{"compound": "strontium lead zirconium oxide (SrPbZr2O6)", "space_group": "P4/mmm", "method": "vdW-DF-cx", "conventional cell volume (Z = 1) [Å³]": 142.9}
{"compound": "indium gallium sulfide (In3GaS4)", "space_group": "R3m", "method": "rVV10", "unit cell volume (hexagonal axes) [Å³]": 623.9, "number of formula units Z": 3}
{"compound": "lanthanum lead bismuth oxide (LaPb2BiO6)", "space_group": "R-3", "method": "PET-OMat-S (machine-learned potential)", "volume of the unit cell (hexagonal axes, Z = 3) [Å³]": 515.5, "volume per atom [Å³]": 17.18}
{"compound": "rubidium iodate (RbIO3)", "space_group": "Pmn21", "method": "MACE-MPA-0 (machine-learned potential)", "unit-cell volume [Å³]": 199.8, "number of atoms in the cell": 10}
{"compound": "calcite-type aluminum orthoborate", "method": "DFT (PBEsol)", "conventional cell volume (hexagonal axes, Z = 6) [Å³]": 238.3}
{"compound": "rubidium calcium chloride (RbCa2Cl5)", "space_group": "Immm", "method": "PET-OMAD-S+D3(BJ) (machine-learned potential)", "unit-cell volume (Z = 2) [Å³]": 400.8}
{"compound": "intermetallic TaWMo2", "space_group": "P2/m", "method": "DFT (PBE)", "conventional cell volume [Å³]": 65.71, "number of formula units Z": 1}
{"compound": "strontium platinum fluoride (SrPtF6)", "space_group": "Fm-3m", "method": "SevenNet-0 (machine-learned potential)", "conventional cell volume (32 atoms) [Å³]": 670.2}